DFT results

Task: estimate the r²SCAN+rVV10 result for Sc3InS6 (I41/amd).
Answer: volume of the conventional unit cell 1817 Å³, number of formula units Z 8 and volume per atom 22.71 Å³

Task: estimate the r²SCAN+D3(BJ) result for tetragonal Ge2CO2 (I-4m2, No. 119).
Answer: unit cell volume (10 atoms) 117.6 Å³

Task: estimate the r²SCAN result for tetragonal intermetallic La2AgAl7 (P4mm, No. 99).
Answer: cell volume V (10 atoms) 211.4 Å³ and volume per atom 21.14 Å³

Task: estimate the optB86b-vdW result for diamond cubic Si (Fd-3m).
Answer: volume of the unit cell (8 atoms) 162.4 Å³

Q: What does r²SCAN give for Rb2Sc2F4BrCl3 (I4mm)?
A: The unit-cell volume (24 atoms) is 570.3 Å³.

Q: What does r²SCAN give for monoclinic sodium chromium zirconium sulfide (Na3Cr2ZrS6) (C2/m, No. 12)?
A: The cell volume is 456.5 Å³, the number of formula units Z is 2 and the volume per atom is 19.02 Å³.

Task: estimate the PBEsol result for orthorhombic Sn2C3Si3 (Cmm2, No. 35).
Answer: unit cell volume (16 atoms) 248.4 Å³

Task: estimate the r²SCAN result for Co2PtSi2 (P4/mbm).
Answer: unit-cell volume 116.3 Å³ and number of atoms in the cell 10

Q: What does CHGNet 0.3.0 (machine-learned potential) give for V3GeN (Cmcm)?
A: The cell volume is 239.3 Å³ and the number of atoms in the cell is 20.

Q: What does r²SCAN+rVV10 give for trigonal cesium copper trichloride (P-3, No. 147)?
A: The volume of the conventional unit cell is 1463 Å³ and the number of formula units Z is 6.

Task: estimate the r²SCAN result for tetragonal lithium palladium copper hydride (LiPd2CuH) (P4/mmm, No. 123).
Answer: unit cell volume 55.55 Å³ and number of formula units Z 1

Task: estimate the MACE-MPA-0 (machine-learned potential) result for monoclinic tantalum niobium nitride (TaNbN2) (Pc, No. 7).
Answer: unit-cell volume 87.51 Å³, number of formula units Z 2 and volume per atom 10.94 Å³

Q: What does BEEF-vdW give for Ti3Ir2NiAl3 (P-62m)?
A: The unit cell volume is 134.7 Å³ and the number of formula units Z is 1.

Q: What does HSE06+D3 give for monoclinic Sc2In2SeS5 (Cm, No. 8)?
A: The cell volume V (20 atoms) is 482.7 Å³.

Q: What does r²SCAN give for hexagonal intermetallic TaIr3 (P63/mmc, No. 194)?
A: The cell volume is 118.5 Å³ and the number of atoms in the cell is 8.

Task: estimate the r²SCAN result for hexagonal intermetallic HfRe3CoIr3 (P-6m2, No. 187).
Answer: volume of the unit cell (Z = 1) 117.3 Å³

Task: estimate the r²SCAN result for EuCu (Pm-3m).
Answer: volume of the conventional unit cell (Z = 1) 46.82 Å³ and volume per atom 23.41 Å³

Task: estimate the rSCAN result for CaPbSe2 (P4/mmm).
Answer: unit cell volume (Z = 1) 112.1 Å³

Q: What does HISS give for monoclinic PbNbP2O8 (C2/m, No. 12)?
A: The unit cell volume (24 atoms) is 332.1 Å³.

Q: What does r²SCAN give for orthorhombic chromium iron silicide (CrFe14Si) (Cmmm, No. 65)?
A: The unit cell volume (32 atoms) is 375.4 Å³.

Q: What does PBEsol give for cubic calcium magnesium molybdenum oxide (Ca2MgMoO6) (Fm-3m, No. 225)?
A: The volume of the conventional unit cell (Z = 4) is 466.7 Å³.

Task: estimate the r²SCAN result for rhombohedral titanium zinc antimonide (Ti2ZnSb3) (R3m, No. 160).
Answer: cell volume V (hexagonal axes, Z = 3) 431.6 Å³

Task: estimate the optB88-vdW result for cubic Laves phase CaAl2.
Answer: volume of the conventional unit cell (24 atoms) 514.4 Å³

Q: What does PBE+U give for monoclinic magnesium vanadium oxide (Mg4V6O13) (C2, No. 5)?
A: The conventional cell volume (46 atoms) is 498.2 Å³.

Q: What does r²SCAN give for tetragonal Cd4FeOTe4 (I-4, No. 82)?
A: The volume of the unit cell is 581.8 Å³ and the number of atoms in the cell is 20.

Q: What does r²SCAN give for tetragonal strontium magnesium zinc silicide (SrMgZnSi2) (I-4, No. 82)?
A: The volume of the unit cell (Z = 8) is 826.6 Å³.

Q: What does r²SCAN give for orthorhombic intermetallic Hf3Co2Ni (Cmmm, No. 65)?
A: The conventional cell volume is 190.6 Å³, the number of formula units Z is 2 and the volume per atom is 15.88 Å³.

Q: What does rigid-ion Morse (force field) give for TiSi2O6 (C222)?
A: The conventional cell volume (18 atoms) is 279.3 Å³.

Task: estimate the PBEsol result for tetragonal zinc telluride (I4/m, No. 87).
Answer: conventional cell volume (Z = 8) 533.0 Å³ and volume per atom 33.31 Å³

Q: What does PET-OMat-S (machine-learned potential) give for orthorhombic Sn4SiC3 (Pmm2, No. 25)?
A: The unit cell volume is 154.8 Å³, the number of atoms in the cell is 8 and the volume per atom is 19.35 Å³.

Task: estimate the N12 result for tetragonal intermetallic PdAu3 (I4/mmm, No. 139).
Answer: unit cell volume (8 atoms) 133.1 Å³

Task: estimate the BLYP result for trigonal CaPdPO6 (P312, No. 149).
Answer: conventional cell volume (9 atoms) 109.1 Å³ and volume per atom 12.12 Å³